First-principles data

Formula & Symmetry & Method & Remark & Result \\
\hline
rhombohedral ordered Hg0.75Cd0.25Cl2 & R-3m & r²SCAN+rVV10 shifted to the HSE06 gap & - & onset of direct absorption at 1 per μm 3.99 eV; computed onset above band gap 0.58 eV; onset of direct absorption at 10 per μm 4.57 eV; direct absorption at 589 nm 0.00 per μm; efficiency of an ideal solar cell 0.5 μm thick by direct absorption 0.2 % \\
ZnFeGe2O6 & C2/c & r²SCAN+U shifted to the HSE06 gap & - & computed onset above band gap 2.15 eV; onset of direct absorption at 10 per μm 4.74 eV; direct absorption at 589 nm 0.11 per μm; efficiency of an ideal solar cell 0.5 μm thick by direct absorption 3.3 % \\
USb2S6 & C2/m & r²SCAN+rVV10 & - & electron mass within layers 2.3 m_e; electron density of states mass 6.0 m_e; effective density of conduction states at 300 K 3.7e+20 per cm³; distance to the next conduction band 0.00 eV; hole mass 5.4 m_e; hole mass within layers 3.9 m_e \\
trigonal ordered W0.5Mo0.5S2 & P-3m1 & r²SCAN+rVV10 & without LO-TO splitting & highest zone-center phonon frequency 473 cm⁻¹ \\